compound & symmetry & system & method & remark & result \\
\hline
La-Fe-Cu compound La$_6$Fe$_2$Cu & Immm & - & r²SCAN & - & convex hull distance ΔE$_{hull}$ 122 meV/atom; cohesive energy of the solid 4.01 eV atom⁻¹; DOS at the Fermi level 0.86 per eV per atom; Sommerfeld parameter γ from the bare DOS at E$_F$ 18.18 mJ/(mol K²); density ρ 6.50 g/cm3 \\
lithium aluminum nitride (Li3AlN2) & Ia$\bar{3}$ & - & r²SCAN & - & C$_V$ at 50 K 1.8 J/(mol K); C$_V$ at 100 K 17.4 J/(mol K); C$_V$ at 200 K 65.4 J/(mol K); C$_V$ at 298 K 97.8 J/(mol K); C$_V$ at 600 K 133.2 J/(mol K); C$_V$ at 1000 K 143.4 J/(mol K) \\
iron nickel telluride (FeNi$_2$Te$_4$) & C2/m & pressure: 10 GPa & PBEsol+DMFT & - & Sommerfeld coefficient γ 17.500 mJ/(mol K²) \\
Pd-Ni compound Pd$_2$Ni & I4/mmm & +3% uniaxial deformation along [001], cell otherwise fixed & PBEsol+DMFT & - & Sommerfeld coefficient γ 33.15 mJ/(mol K²) \\
Ag-In-Sn compound AgIn$_6$Sn & P$\bar{1}$ & - & r²SCAN & - & cohesive energy of the solid 2.53 eV atom⁻¹; DOS at the Fermi level 0.41 per eV per atom; Sommerfeld parameter γ from the bare DOS at E$_F$ 7.76 mJ/(mol K²); density ρ 6.95 g/cm3; E$_{form}$ (SOC) 0.034 eV atom⁻¹ \\
V-Cr-Al compound V$_3$Cr$_2$Al$_2$ & R$\bar{3}$m & - & PBEsol+DMFT & - & Sommerfeld coefficient γ 38.164 mJ/(mol K²) \\
Ta$_{22.5}$Ti$_{4.7}$Nb$_2$O$_{70.8}$ glass & - & - & r2SCAN+rVV10 & a learned potential made the glass & phonon entropy at room temperature 2.38 k_B per atom; zero-point vibrational energy 72.1 meV/atom \\
Ti$_2$VS$_3$Se$_3$ & Cm & - & PBEsol+DMFT & - & Sommerfeld coefficient γ 37.179 mJ/(mol K²) \\
Ca5LaMg6 & Immm & - & r²SCAN & - & convex hull distance ΔE$_{hull}$ 18 meV/atom; cohesive energy of the solid 2.14 eV atom⁻¹; DOS at the Fermi level 0.84 per eV per atom; Sommerfeld parameter γ from the bare DOS at E$_F$ 23.8 mJ/(mol K²); density ρ 2.13 g/cm3 \\
Pd6Pt5Cu & Cmmm & - & r²SCAN & - & convex hull distance ΔE$_{hull}$ 22 meV/atom; cohesive energy of the solid 4.79 eV atom⁻¹; DOS at the Fermi level 1.61 per eV per atom; Sommerfeld parameter γ from the bare DOS at E$_F$ 45.6 mJ/(mol K²); density ρ 15.69 g/cm3; E$_{form}$ (SOC) -0.053 eV atom⁻¹ \\
Ta3Mo & Pmma & - & r²SCAN & - & convex hull distance ΔE$_{hull}$ 17 meV/atom; cohesive energy of the solid 7.48 eV atom⁻¹; DOS at the Fermi level 0.86 per eV per atom; Sommerfeld parameter γ from the bare DOS at E$_F$ 8.12 mJ/(mol K²); density ρ 15.28 g/cm3; E$_{form}$ (SOC) -0.112 eV atom⁻¹ \\
lanthanum tin telluride (La$_5$SnTe$_4$) & I4/m & - & r2SCAN+rVV10 & - & convex hull distance ΔE$_{hull}$ 0.0 meV/atom; cohesive energy of the solid 5.17 eV atom⁻¹; DOS at the Fermi level 0.54 per eV per atom; Sommerfeld parameter γ from the bare DOS at E$_F$ 12.6 mJ/(mol K²); density ρ 6.43 g/cm3; E$_{form}$ (SOC) -1.705 eV atom⁻¹ \\